Calculated properties

Task: estimate the r²SCAN result for tetragonal Tl2Ba2CuO6.
Answer: log moment slope with log volume 1.70 and hydrostatic bulk modulus 81.8 GPa

Q: What does r2SCAN+U give for TmNiO3 [Pnma, no. 62] (remark: 4f moments left out)?
A: The log moment slope with log volume is 1.07 and the hydrostatic bulk modulus is 196 GPa.

Task: estimate the r²SCAN result for MnFeN2 [I-42d, no. 122].
Answer: log moment slope with log volume 0.99 and hydrostatic bulk modulus 166 GPa

Q: What does r²SCAN give for Ta2NbSe4 [C2/m, no. 12]?
A: The log moment slope with log volume is 2.10 and the hydrostatic bulk modulus is 92.6 GPa.